| crystal | symmetry | system | theory | remark | result |
|---|---|---|---|---|---|
| YMgAu2Al2 | P-3m1 | - | DFT (r2SCAN) | - | reflectance (450 nm) 48 %; reflectance (550 nm) 40 %; reflectance (633 nm) 56 %; reflectance (650 nm) 60 % |
| Sc2Ni3Si | P63/mmc | - | DFT (r2SCAN) | - | shear modulus 85 GPa; Young's modulus 216 GPa |
| CdFe3(CO3)4 | P1 | - | r2SCAN+U shifted to the HSE06 gap | - | refractive index at 589 nm (at 64° from b) 1.66; refractive index at 589 nm (at 28° from c) 1.89; refractive index at 589 nm (at 30° from a) 1.89 |
| Zr35Ti36FeAl36 | R-3m | - | DFT (r2SCAN) | - | density 4.96 g/cm³; energy above competing phases 49 meV/atom; cohesive energy 5.00 eV/atom; states at Fermi level 0.90 per eV per atom |
| BaMg6Zn2 | P4/mmm | - | DFT (r2SCAN) | - | electrons per atom (filled shells, Ba 5p) 6.0; band centre from the Fermi level (filled shells, Ba 5p) -13.65 eV; electrons per atom (filled shells, Zn 3d) 10; band centre from the Fermi level (filled shells, Zn 3d) -7.27 eV |
| Bi2O2Se(101)/BaAgP(0001) stack | - | - | r2SCAN+rVV10 | - | work of separation 0.819 J/m²; shortest distance across 2.48 Å; interface dipole 1.57 eV |
| Ni23Ge6Te4 | Amm2 | - | r2SCAN+rVV10 | - | net magnetic moment 0.00 μB/atom |
| AlB2-type YSi2(11-20)/rhombohedral InSe(0001) stack | - | - | r2SCAN+rVV10 | this method failed a lab check: work of separation | work of separation 0.501 J/m² |
| CsCl(100)/Si(100) stack | - | - | r2SCAN+rVV10 | - | work of separation 0.553 J/m²; shortest distance across 2.21 Å; interface dipole -0.641 eV |
| CuPd2Te6 | P-31m | - | r2SCAN+rVV10 | - | unscreened plasma energy of free electrons 5.26 eV; lowest plasmon 17.85 eV; plasmonic quality −ε1/ε2 at 633 nm 1.3; sunlight absorbed by an opaque piece 22 %; daylight through a 10 nm film 23 %; width of hyperbolic range 0.00 eV |
| spinel MgTi2O4 | - | -1% uniaxial strain along [001] | hybrid DFT (HSE06) | - | calculated band gap 0.00 eV |
| glassy (SiO2)0.477(MgO)0.36(Al2O3)0.163 | - | - | DFT (r2SCAN) | a learned potential made the glass | static dielectric constant 6.62 |